When monoclinic CrFe₃Rh₆ (No. 11) is calculated with r2SCAN, the EFG tensor eigenvalue Vzz for Cr is -0.47 ×10²¹ V/m², the chromium electric field gradient (EFG) asymmetry parameter is 0.56, the magnitude of CQ(Cr) is 1.72 MHz and the highest nuclear quadrupole resonance frequency of chromium is 0.904 MHz. We ran r2SCAN+rVV10 on Fr2MnTe2S6 (P-3c1) and found that its EFG tensor eigenvalue Vzz for Fr is -5.79 ×10²¹ V/m², its francium electric field gradient (EFG) asymmetry parameter is 0.00, its EFG tensor eigenvalue Vzz for Mn is -0.23 ×10²¹ V/m², its manganese electric field gradient (EFG) asymmetry parameter is 0.04, its magnitude of CQ(Mn) is 1.83 MHz and its highest nuclear quadrupole resonance frequency of manganese is 0.550 MHz. We ran r2SCAN+rVV10 on tetragonal Rb₃RuCl₇ (No. 127) and found that its EFG tensor eigenvalue Vzz for Ru is 22.3 ×10²¹ V/m², its ruthenium electric field gradient (EFG) asymmetry parameter is 0.04, its magnitude of CQ(Ru) is 248 MHz and its highest nuclear quadrupole resonance frequency of ruthenium is 74.4 MHz. When rhombohedral La₃Zn₂Al₇ (No. 166) is calculated with r2SCAN, the EFG tensor eigenvalue Vzz for Zn is -2.69 ×10²¹ V/m², the zinc electric field gradient (EFG) asymmetry parameter is 0.00, the magnitude of CQ(Zn) is 7.94 MHz and the highest nuclear quadrupole resonance frequency of zinc is 2.38 MHz. When monoclinic Zr₆RuIr₅ (No. 10) is calculated with r2SCAN, the EFG tensor eigenvalue Vzz for Ru is 5.00 ×10²¹ V/m², the ruthenium electric field gradient (EFG) asymmetry parameter is 0.69, the magnitude of CQ(Ru) is 55.6 MHz and the highest nuclear quadrupole resonance frequency of ruthenium is 15.5 MHz. When monoclinic Hf₄NS₅ (No. 12) is calculated with r2SCAN, the EFG tensor eigenvalue Vzz for N is -1.08 ×10²¹ V/m², the nitrogen electric field gradient (EFG) asymmetry parameter is 0.45, the magnitude of CQ(N) is 0.533 MHz and the highest nuclear quadrupole resonance frequency of nitrogen is 0.459 MHz. We ran r2SCAN on tetragonal Be₂SeS (No. 122) and found that its EFG tensor eigenvalue Vzz for Be is -0.042 ×10²¹ V/m², its beryllium electric field gradient (EFG) asymmetry parameter is 0.73, its magnitude of CQ(Be) is 0.054 MHz, its highest nuclear quadrupole resonance frequency of beryllium is 0.029 MHz, its EFG tensor eigenvalue Vzz for Se is -1.20 ×10²¹ V/m² and its selenium electric field gradient (EFG) asymmetry parameter is 0.00. When C20H12MnN2O4 (C2/c) is calculated with r2SCAN+rVV10, the EFG tensor eigenvalue Vzz for N is -7.98 ×10²¹ V/m², the nitrogen electric field gradient (EFG) asymmetry parameter is 0.18, the magnitude of CQ(N) is 3.94 MHz, the highest nuclear quadrupole resonance frequency of nitrogen is 3.13 MHz, the EFG tensor eigenvalue Vzz for Mn is -1.78 ×10²¹ V/m² and the manganese electric field gradient (EFG) asymmetry parameter is 0.21. When monoclinic CsGeBr₂F (No. 8) is calculated with r2SCAN+rVV10, the EFG tensor eigenvalue Vzz for F is 10.5 ×10²¹ V/m² and the fluorine electric field gradient (EFG) asymmetry parameter is 0.01. When monoclinic CuPtO₄ (No. 14) is calculated with r2SCAN+U, the EFG tensor eigenvalue Vzz for Cu is -3.38 ×10²¹ V/m², the copper electric field gradient (EFG) asymmetry parameter is 1, the magnitude of CQ(Cu) is 18.0 MHz and the highest nuclear quadrupole resonance frequency of copper is 10.4 MHz. We ran r2SCAN on monoclinic Ca₂Fe₂As₂N (No. 12) and found that its EFG tensor eigenvalue Vzz for Ca is -1.06 ×10²¹ V/m², its calcium electric field gradient (EFG) asymmetry parameter is 0.37, its magnitude of CQ(Ca) is 1.05 MHz, its highest nuclear quadrupole resonance frequency of calcium is 0.221 MHz, its EFG tensor eigenvalue Vzz for Fe is -3.62 ×10²¹ V/m² and its iron electric field gradient (EFG) asymmetry parameter is 0.90. We ran r2SCAN on hexagonal gadolinium diboride (No. 191) and found that its EFG tensor eigenvalue Vzz for Gd is -7.59 ×10²¹ V/m², its gadolinium electric field gradient (EFG) asymmetry parameter is 0.00, its magnitude of CQ(Gd) is 233 MHz, its highest nuclear quadrupole resonance frequency of gadolinium is 117 MHz, its EFG tensor eigenvalue Vzz for B is 0.48 ×10²¹ V/m² and its boron electric field gradient (EFG) asymmetry parameter is 0.00.